First-principles data

MACE-MPA-0 (machine-learned potential) run on Au₂InSn (No. 6) finished: formation energy = -0.19 eV atom⁻¹
r2SCAN run on HfZrZn (No. 69) finished: formation energy = -0.18 eV atom⁻¹
HSE06 run on TcSbO₂F₈(010) slab (No. 14), a half-occupied layer of O₂F₂ termination above Tc, 2 F, F, 2 F, SbOF₂, SbOF₂, 2 F, F, 2 F, Tc, O₂F₂ and Tc, from the bulk band edges finished: VBM depth below vacuum = 10.56 eV
r2SCAN run on GaS (Pnnm) finished: energy above the convex hull = 66 meV/atom, cohesive energy per atom = 3.61 eV atom⁻¹, calculated density = 3.70 g/cm^3; vs measured: GaS (P63/mmc): density = 3.86 g/cm³ (298 K)
r2SCAN run on olivine iron germanium sulfide finished: vibrational free energy F_vib at T = 50 K = 39 meV/atom, vibrational free energy F_vib at T = 100 K = 36 meV/atom, vibrational free energy F_vib at T = 200 K = 21 meV/atom, vibrational free energy F_vib at T = 298 K = -5 meV/atom, vibrational free energy F_vib at T = 600 K = -124 meV/atom, vibrational free energy F_vib at T = 1000 K = -341 meV/atom
r2SCAN run on Zn11GaSn (C2/m) finished: volume-normalized absorption cross section of a small nanosphere in water (400–700 nm) = 3.8 μm²/μm³, volume-normalized absorption cross section of a small nanosphere in water (700–1350 nm) = 1.0 μm²/μm³
r²SCAN+rVV10 run on C15H10AgN5O4 (P21) finished: shortest N–H bond length = 1.02 angstrom, shortest C–H bond length = 1.08 angstrom, shortest C–N bond length = 1.16 angstrom, shortest C–O bond length = 1.23 angstrom, shortest O–N bond length = 1.24 angstrom, C–C nearest-neighbor distance = 1.38 angstrom
r2SCAN run on CsLa(SO₄)₂ (cesium lanthanum sulfate) (No. 14) finished: La NQCC (absolute value) = 30.8 MHz, highest La NQR frequency = 6.30 MHz
r²SCAN+U+rVV10 run on TlAgMn₂Br₈ (No. 147) finished: bare plasma frequency ωpl = 0.48 eV, Fermi-surface rms average of vF = 1.46 ×10⁵ m/s, ρλ = 354 ×10⁻¹⁶ Ω m², minimum unscreened plasma frequency = 0.44 eV, largest intraband plasma frequency = 0.55 eV, electrical resistivity times electron mean free path (ρ·λ) for transport along the best axis = 342 ×10⁻¹⁶ Ω m²
WC run on C11b molybdenum digermanide, under uniaxial strain of +1.6% in the [001] direction, other dimensions fixed finished: calculated Eg = 0.00 eV; vs measured: unstrained MoGe2 (phase not stated): band gap = 0 eV (metallic, no gap)
r2SCAN run on MgZn₂As₂ (No. 164) (remark: without LO-TO splitting) finished: top zone-centre optical mode = 240 cm⁻¹
r2SCAN run on CaAgAs (Pnma) finished: 11 component of the elastic stiffness tensor in Voigt notation = 116 GPa, 12 component of the elastic stiffness tensor in Voigt notation = 34.9 GPa, 13 component of the elastic stiffness tensor in Voigt notation = 34.9 GPa, 22 component of the elastic stiffness tensor in Voigt notation = 126 GPa, 23 component of the elastic stiffness tensor in Voigt notation = 48.8 GPa, 33 component of the elastic stiffness tensor in Voigt notation = 116 GPa
HSE06 run on zinc blende aluminum arsenide (No. 216), Te_As-Si_Al (remark: shallow levels aren't counted) finished: highest charge state in which the defect is stable = 2 e, lowest charge at which the defect is stable = 0 e
r²SCAN+U shifted to the HSE06 gap run on Mg₃₀CrTiO₃₂ (No. 123) finished: refractive index n (λ → ∞) = 1.74, high-frequency dielectric constant ε∞ = 3.03, index of refraction at 589 nm = 1.76, long-wavelength refractive-index anisotropy = 0.003, birefringence at a wavelength of 589 nm = 0.004, absorption threshold for vertical transitions at α = 1 μm⁻¹ = 3.49 eV
r2SCAN run on La₂Au₃Al₄Sb (No. 115) finished: worst-axis resistivity scaling figure of merit ρ0 × λ = 32.9 ×10⁻¹⁶ Ω m²
r2SCAN run on ZrNb₂W (No. 123) finished: imaginary part of the interband dielectric function at 0.5 eV = 95, imaginary part of the interband dielectric function at 0.75 eV = 41, imaginary part of the interband dielectric function at 1 eV = 27, imaginary part of the interband dielectric function at 1.25 eV = 26, imaginary part of the interband dielectric function at 1.5 eV = 31, imaginary part of the interband dielectric function at 2 eV = 24